Computed values

compound  symmetry  case  method  remark  result
caesium silver iron chloride double perovskite  -  (110) slab, 14.3 Å thick  EV93  not the ground state  total magnetic moment per atom 0.50 Bohr magnetons per atom
tetragonal SiTe4  P-4, #81  -  r²SCAN+rVV10  -  ΔHf 0.06 eV atom⁻¹
rhombohedral ordered PbSe0.8Te0.2  R-3m, #166  (0001) biaxial strain, ε = -1%  DFT (PBEsol)  doubtful: the gap is so narrow that the bands may be crossed or inverted  calculated Eg 0.11 eV
rhombohedral Dy2Fe17C3 (dysprosium iron carbide)  R-3m, #166  -  r2SCAN meta-GGA  -  dysprosium 5d occupation number per atom 2.3; occupied Dy 5d band centre relative to EF -2.83 eV; iron 3d occupation number per atom 6.7; occupied Fe 3d band centre relative to EF -2.63 eV; carbon 2p occupation number per atom 3.5; occupied C 2p band centre relative to EF -4.52 eV
orthorhombic Ba3Al2F12 (barium aluminum fluoride)  Pnnm, #58  -  HSE06 hybrid DFT  -  high-frequency dielectric constant ε∞ 2.22; refractive index (RI) 1.49; birefringence 0.003; sub-bandgap reflectance 0.039; electronic polarizability 16.5 Å³ per formula unit
orthorhombic Ga5As3S3  Pmm2, #25  As vacancy, Wyckoff 1c, x = 0.5, y = 0, z = 0.26, in the chemical potential limit that most favors the defect  r²SCAN with HSE06 band edges  further charges may be stable  formation energy with the Fermi level at midgap 2.56 eV
monoclinic Mg-Ag-In compound Mg3Ag6In2  C2/m, #12  -  r2SCAN meta-GGA  -  color coordinate L* 87; a* coordinate in CIELAB color space -2; colour coordinate b* -3; chroma (C*ab) 3
trigonal Ra3MgNb2O9 (radium magnesium niobium oxide)  P-3m1, #164  -  r2SCAN meta-GGA  -  formation energy relative to the convex hull 0.0 meV/atom; cohesive energy 6.09 eV atom⁻¹; mass per unit volume 7.98 g/cm^3; DFT+SOC formation energy -3.116 eV atom⁻¹
monoclinic Sr3Si2P4  C2/c, #15  T = 600 K  r²SCAN+rVV10  -  50% quantile of the κL-weighted phonon frequency distribution for a 100 nm grain size 55 cm^-1; 90% quantile of the κL-weighted phonon frequency distribution for a 100 nm grain size 140 cm^-1
tetragonal V-W-Ru compound V5WRu4  P4/mmm, #123  -  r2SCAN meta-GGA  -  real part ε1 of the complex permittivity for 633 nm light 5.7; imaginary relative permittivity (2nk) at 633 nm 34
zinc-blende boron monophosphide  F-43m, #216  T = 600 K  r2SCAN meta-GGA  -  lattice thermal conductivity 190 W/(m K); lattice thermal conductivity κl in the absence of isotopic disorder 200 W/(m K); lattice thermal conductivity including grain-boundary scattering (100 nm grains) 71 W/(m K); phonon thermal diffusivity 62 mm²/s; volumetric heat capacity at constant volume 3.03 MJ/(m³ K); anharmonic phonon linewidth as a percentage of phonon frequency (weighted by heat capacity) 0.40
monoclinic Ba2Sn3O8 (barium tin oxide)  C2/m, #12  K at the Ba position  r²SCAN with HSE06 band edges  -  ZPL energy for electron capture by the 0 charge state 2.70 eV; lattice relaxation energy for electron capture by the 0 charge state 1.22 eV; average phonon energy for electron capture in charge state 0 51 meV; lower limit of the Huang-Rhys parameter for electron capture at q = 0 24.0; classical energy barrier to non-radiative electron capture by the defect in charge state 0 0.45 eV; emission peak energy for radiative electron capture in charge state 0 1.49 eV
Ba(AsF6)2  P1  -  r²SCAN+rVV10  -  energy of exfoliation 9.3 meV Å⁻²; per-atom exfoliation energy 14 meV/atom; monolayer ionization potential 11.25 eV; monolayer electron affinity 4.64 eV
monoclinic Sr4ZnCuO6 (strontium zinc copper oxide)  C2/m, #12  -  HSE06 hybrid DFT  -  calculated Eg 2.51 eV
orthorhombic RbNa2Sn2Br7 (rubidium sodium tin bromide)  Imm2, #44  -  r²SCAN+rVV10  -  rubidium 4p occupation number per atom 6.0; Rb 4p-band center vs. VBM (occupied states) -11.62 eV; tin 5s occupation number per atom 1.9; Sn 5s-band center vs. VBM (occupied states) -5.95 eV; tin 5p occupation number per atom 1.5; bromine 4p occupation number per atom 5.5
tetragonal Ga2MgGeN4  I-42m, #121  -  r2SCAN meta-GGA  -  Mg root mean square displacement (1D RMSD) at 298 K 0.068 Å; Ga root mean square displacement (1D RMSD) at 298 K 0.060 Å; Ge root mean square displacement (1D RMSD) at 298 K 0.055 Å; N root mean square displacement (1D RMSD) at 298 K 0.064 Å
wurtzite-stannite CZGeS  -  Cr at the Zn position  r²SCAN with HSE06 band edges  -  donor level (+/0) above Ev 0.61 eV; donor level (+/0) below Ec 1.16 eV; acceptor level (0/-) above Ev 1.42 eV; acceptor level (0/-) below Ec 0.35 eV
orthorhombic TiHf2GeO8  Cmmm, #65  -  r²SCAN+rVV10  -  hole effective mass (harmonic mean over directions) 1.807 mₑ
hexagonal YAuGe (yttrium gold germanide)  P63mc, #186  -  DFT-LDA  -  ΔHf -0.96 eV atom⁻¹
GdSiO  R-3m  -  r2SCAN meta-GGA  -  total magnetic moment per atom 0.00 Bohr magnetons per atom
hexagonal TlNpO5C  P63/mmc, #194  -  r²SCAN shifted to the HSE06 gap  -  direct-transition absorption onset at α = 1 × 10⁴ cm⁻¹ 4.65 eV; calculated absorption threshold measured from the band-gap energy 0.62 eV; direct-transition absorption onset at α = 10 × 10⁴ cm⁻¹ 7.09 eV; absorption coefficient at 589 nm from direct transitions 0.00 per μm; ideal PCE at 0.5 μm absorber thickness (direct transitions only) 0.0 %
tetragonal Fe-Co compound FeCo4  I4/m, #87  -  r2SCAN meta-GGA  -  mass per unit volume 8.70 g/cm^3; cohesive energy 4.78 eV atom⁻¹; electronic density of states at the Fermi level N(EF) 0.72 per eV per atom
orthorhombic LaIn2Sb2 (lanthanum indium antimonide)  Cmcm, #63  -  r²SCAN+rVV10  -  DOS at EF with SOC 0.29 per eV per atom
cubic zinc monosulfide  -  S vacancy  DD-RSH-CAM  -  transition level (2+/0) above Ev 1.98 eV; transition level (2+/0) below Ec 2.11 eV; acceptor level (0/-) above Ev 3.66 eV; acceptor level (0/-) below Ec 0.43 eV; double acceptor level (-/2-) above Ev 3.87 eV; double acceptor level (-/2-) below Ec 0.21 eV